Computed values

SiH3I (space group Pmn21, orthorhombic) (under 1.5 GPa pressure) was studied in rVV10, where its lowest optical phonon at the zone centre (negative if imaginary) equals 47.03 cm⁻¹.
TiC (space group P-6m2) was studied in DFT-HSE06, where its lowest optical phonon at the zone centre (negative if imaginary) equals -180.9 cm⁻¹.
Within r²SCAN+rVV10, FeGeO3 (space group Pmma) (on the lattice of CuGeO3) is found to have a lowest optical phonon at the zone centre (negative if imaginary) of -247.5 cm⁻¹.
Within DFT-PBEsol, CdHg2BeTe4 (space group I-4, tetragonal) is found to have a lowest optical phonon at the zone centre (negative if imaginary) of 27.20 cm⁻¹.
Pb6SSe5 (space group C2/m, monoclinic) (biaxially strained by -0.5% in the (100) plane) was studied in DFT-HSE06, where its lowest optical phonon at the zone centre (negative if imaginary) equals 10.13 cm⁻¹.
magnesium thioaluminate (space group R-3m, rhombohedral) was studied in r²SCAN+D3(BJ), where its lowest optical phonon at the zone centre (negative if imaginary) equals 59.89 cm⁻¹.
Y4HfNi5 (space group P4/mmm, tetragonal) was studied in MACE-MPA-0 (machine-learned potential), where its lowest optical phonon at the zone centre (negative if imaginary) equals 28.42 cm⁻¹.
dhcp palladium (-0.8% uniaxial strain parallel to [11-20]) was studied in DFT-r2SCAN, where its lowest optical phonon at the zone centre (negative if imaginary) equals 46.34 cm⁻¹.
Pd3In (space group Pm-3m) was studied in optB88-vdW, where its lowest optical phonon at the zone centre (negative if imaginary) equals 112.5 cm⁻¹.
NOF (space group P212121) was studied in rVV10, where its lowest optical phonon at the zone centre (negative if imaginary) equals 42.32 cm⁻¹.
Within DFT-r2SCAN, LaAgO (space group P4/nmm) is found to have a lowest optical phonon at the zone centre (negative if imaginary) of 44.38 cm⁻¹.
CaInBr3 (space group Cmcm) was studied in DFT-r2SCAN, where its lowest optical phonon at the zone centre (negative if imaginary) equals 17.93 cm⁻¹, its mean electronic relative permittivity equals 3.916 and its long-wavelength refractive index (mean over directions) equals 1.979.